Simulation summary

r²SCAN+rVV10 run on Im-3m W(110) on Fm-3m TaN(100), fit 2 finished: work of separation per unit area = 3.89 J/m², shortest film–substrate distance = 2.31 Å, work function difference (W minus TaN) = 1.95 eV
r²SCAN+rVV10 run on CrSBr(001) on MgAl2O4(100) finished: work of separation per unit area = 0.18 J/m², shortest film–substrate distance = 3.07 Å, interface dipole potential = -0.21 eV